Calculated properties

r2SCAN+rVV10 gives C14H8Cd3N10S6 in P-1 an electron effective mass me* at 14° from a of 19 mₑ and a me* at 5° from the (010) plane normal of 28 mₑ.

r2SCAN+rVV10 gives C22H26CdCl2N6O12 in P-1 an electron effective mass me* at 8° from a of 7.7 mₑ and an effective mass of electrons at an angle of 3° to the crystallographic b axis of 49 mₑ.

r2SCAN+rVV10 predicts that CsPbTmBr6 in P312 has an in-plane (ab) electron effective mass of 1.5 mₑ and an electron effective mass along c of 2.1 mₑ.

r2SCAN+U predicts that CsVO(PO4) in P2_12_12_1 has an electron effective mass along c of 12 mₑ, an effective mass of electrons along the crystallographic a axis of 26 mₑ and an electron effective mass along b of 48 mₑ.

r²SCAN gives ZnS in P3m1 an in-plane (ab) electron effective mass of 0.21 mₑ and an electron effective mass along c of 0.19 mₑ. Experimentally, ZnS (wurtzite, P63mc) has an electron mass of 0.28 m_e (in the basal plane) and an electron mass of 0.28 m_e (along c).

r2SCAN+rVV10 predicts that Rb5GaCl6 in C2/m has an electron effective mass me* at 4° from a of 1.1 mₑ, an electron effective mass along b of 1.2 mₑ and an electron effective mass me* at 4° from the (001) normal of 2.3 mₑ.

r²SCAN gives CaMgF4 in P4/nbm an in-plane (ab) electron effective mass of 0.57 mₑ and an electron effective mass along c of 0.56 mₑ.

r²SCAN predicts that columbite-type MgV2O6 has an electron effective mass along c of 3.7 mₑ, an electron effective mass along b of 5.5 mₑ and an effective mass of electrons along the crystallographic a axis of 13 mₑ.

r2SCAN+rVV10 predicts that RbSrBrCl2 in P4/mbm has an in-plane (ab) electron effective mass of 0.41 mₑ and an electron effective mass along c of 0.43 mₑ.

r2SCAN+rVV10 gives C12H10N4O2 in C2/c an electron effective mass me* at 6° to [101] of 2.5 mₑ, an electron effective mass me* at 27° to [10−1] of 6.2 mₑ and an electron effective mass along b of 26 mₑ.

r²SCAN gives α-Eu2GeS4 an electron effective mass along b of 0.64 mₑ, an electron effective mass me* at 11° to [10−1] of 0.67 mₑ and an effective electron mass at 21° to the a* axis of 1.7 mₑ.

r2SCAN+U predicts that Mg2MnPuO6 in R3 has an in-plane (ab) electron effective mass of 2.8 mₑ and an electron effective mass along c of 1.0 mₑ.